At the DFT-r2SCAN level, a Re₂FeNi₁₂Ir₈B₆(111) slab (Fm3̄m, #225) shows a r2SCAN-calculated energy of nondissociative adsorption of H₂O of -0.66 eV. According to DFT-r2SCAN, an In₅S₇(001) slab (C2/m, #12) has a r2SCAN-calculated energy of nondissociative adsorption of H₂O of -0.65 eV. According to DFT-r2SCAN, a BaZnInPb₂(112) slab (I4mm, #107) has a r2SCAN-calculated energy of nondissociative adsorption of H₂O of -0.66 eV.